Simulation summary

| Formula | Symmetry | Case | Functional | Result |
|---|---|---|---|---|
| Hf$_{2}$Al$_{6}$Ge | C2/m | - | DFT (r2SCAN) | permittivity at 633 nm (ε1) -2.4; permittivity at 633 nm (ε2) 32 |
| La$_{2}$Ni$_{15}$Al$_{2}$ | R$\bar{3}$m | - | DFT (r2SCAN) | formation energy -0.24 eV per atom |
| LiNbFeSn | F$\bar{4}$3m | +1% (001) biaxial strain | hybrid DFT (HSE06) | density 8.031 g/cm³; mean distance to the nearest neighbour 2.641 Å; shortest distance from Nb to its first shell of neighbours 2.641 Å; longest distance from Nb to its first shell of neighbours 2.641 Å; strain normal to the (001) plane -0.724 % |
| CaGeO3 wollastonite | P-1 | (01-1) surface, ending in O over O and O, from the bulk band edges | DFT (r2SCAN) | surface electron affinity 3.24 eV |
| La$_{3}$NiPd | C2/m | (100)-oriented surface, La-terminated, with Pd beneath | DFT (r2SCAN) | surface energy 0.58 J/m² |
| Ti$_{2}$GaC | R3m | - | DFT (LDA) | volume 13.0 Å³ per atom |
| Hf$_{2}$CoAl$_{3}$ | P6$_{3}$/mmc | - | DFT (r2SCAN) | magnetisation 0.21 T; spin polarisation at Fermi level 68 % |
| fcc Pt(111) on a WC-type ZrTe(10$\bar{1}$1) substrate | - | - | r2SCAN+rVV10 | shortest distance across 2.55 Å; contact potential 2.65 eV |